Calculated properties

Mg2Cd2S3Te (Cmmm) was studied in DFT (r2SCAN), where its unit cell volume equals 340.1 Å³ and its number of formula units Z equals 2.